VAgGa in P4/nmm, vanadium-site tungsten (W<sub>V</sub>), substitution level 1/8; LDA; N(E) within ~0.4 eV of E<sub>F</sub>: 0.499 states/eV per atom
TaTiAl<sub>10</sub> in R-3, (11-20) in-plane biaxial strain of -0.5%; LDA; N(E) within ~0.4 eV of E<sub>F</sub>: 0.454 states/eV per atom
MnP-type WP in Pnma, Cd substituting for W, 1 in 16; r2SCAN+SOC; N(E) within ~0.4 eV of E<sub>F</sub>: 0.439 states/eV per atom
SrCaAg2F8 in I422; BEEF-vdW; N(E) within ~0.4 eV of E<sub>F</sub>: 0.448 states/eV per atom
Y<sub>2</sub>HfN<sub>3</sub> in P-3m1, neutral interstitial carbon (C<sub>i</sub>), 24-atom simulation cell; HSEsol; N(E) within ~0.4 eV of E<sub>F</sub>: 0.134 states/eV per atom
PuGa<sub>3</sub> in Pm-3m; r2SCAN; N(E) within ~0.4 eV of E<sub>F</sub>: 1.036 states/eV per atom; maximum local spin moment: 5.365 μB
Ta<sub>4</sub>NbV<sub>3</sub>Fe<sub>4</sub> in P2/m; PBEsol; N(E) within ~0.4 eV of E<sub>F</sub>: 1.180 states/eV per atom; VRH shear modulus G: 80.18 GPa; VRH Young's modulus: 216.5 GPa; Hill-averaged Poisson ratio: 0.350; longitudinal sound speed in the polycrystalline material: 5.400 km s⁻¹; polycrystalline shear wave velocity: 2.595 km s⁻¹
PdPt3Sn4 in Pm; r2SCAN; N(E) within ~0.4 eV of E<sub>F</sub>: 0.260 states/eV per atom; highest phonon frequency at q = 0 for the cell used in the calculation: 192.4 1/cm; mixing energy relative to PdSn and PtSn in the Pnma structure: -9.485 meV/atom
RuIrO<sub>4</sub> in Pmn2<sub>1</sub>, (001) in-plane biaxial strain of -1.2%; MS1 (remark: doubtful: the average over energy may be far from the value at the Fermi level itself, and can even change the other way); N(E) within ~0.4 eV of E<sub>F</sub>: 0.442 states/eV per atom
La2MnZnN in P4/mmm; LAK; N(E) within ~0.4 eV of E<sub>F</sub>: 0.551 states/eV per atom; maximum local spin moment: 3.553 μB
Sc<sub>2</sub>HfRh<sub>9</sub> in P4/mmm; PBEsol; N(E) within ~0.4 eV of E<sub>F</sub>: 0.936 states/eV per atom
Sc3Rh2Ag in P4/mmm, neutral Sc vacancy (13-fold site), 24-atom cell; r2SCAN; N(E) within ~0.4 eV of E<sub>F</sub>: 0.544 states/eV per atom
CuNb2S5O in P1; PBEsol; N(E) within ~0.4 eV of E<sub>F</sub>: 0.280 states/eV per atom; VRH shear modulus G: 21.10 GPa; VRH Young's modulus: 54.53 GPa; highest phonon frequency at q = 0 for the cell used in the calculation: 650.7 1/cm; mixing energy relative to CuNb<sub>2</sub>O<sub>6</sub> and CuNb<sub>2</sub>S<sub>6</sub> in the P-1 structure: 31.83 meV/atom; Hill-averaged Poisson ratio: 0.292
Ti<sub>2</sub>NbCo<sub>8</sub>Al in Fmmm; r2SCAN; N(E) within ~0.4 eV of E<sub>F</sub>: 0.872 states/eV per atom
NbW3Si8 in Pmmm; SCAN; N(E) within ~0.4 eV of E<sub>F</sub>: 0.203 states/eV per atom
Mg<sub>2</sub>InRu<sub>3</sub>Ir<sub>3</sub>Sn<sub>3</sub> in Imm2; rMS-RPBEl; N(E) within ~0.4 eV of E<sub>F</sub>: 0.233 states/eV per atom
Cu<sub>4</sub>Ge<sub>2</sub>Se<sub>3</sub>S<sub>3</sub> in Pmm2, 1/1 SL; r2SCAN; N(E) within ~0.4 eV of E<sub>F</sub>: 0.154 states/eV per atom
ZrNi<sub>2</sub>Si<sub>2</sub> in Fmmm; MS-B86bl; N(E) within ~0.4 eV of E<sub>F</sub>: 0.589 states/eV per atom
Ba<sub>2</sub>InTe<sub>4</sub> in P2<sub>1</sub>/m; PBEsol (remark: doubtful); N(E) within ~0.4 eV of E<sub>F</sub>: 0.025 states/eV per atom
Ge3Sb2Se3Te3 in P1, neutral Ge vacancy (site 2 of 3), 33-atom cell; rVV10; N(E) within ~0.4 eV of E<sub>F</sub>: 0.276 states/eV per atom
TaSn<sub>3</sub>SSe<sub>7</sub> in P3m1, (0001) in-plane biaxial strain of +0.5%; SCAN; N(E) within ~0.4 eV of E<sub>F</sub>: 0.211 states/eV per atom
CrRu<sub>3</sub> in P-6m2, chromium-site molybdenum (Mo<sub>Cr</sub>), substitution level 1/9; PBEsol; N(E) within ~0.4 eV of E<sub>F</sub>: 1.023 states/eV per atom
Ta<sub>3</sub>B<sub>2</sub> in P4/mbm, tantalum-site indium (In<sub>Ta</sub>) (12-fold site), substitution level 1/18; HSE12s; N(E) within ~0.4 eV of E<sub>F</sub>: 0.237 states/eV per atom
Ba2Zn in I4/mmm, Mg substituting for Zn, 1 in 9; r2SCAN+rVV10+SOC; N(E) within ~0.4 eV of E<sub>F</sub>: 0.932 states/eV per atom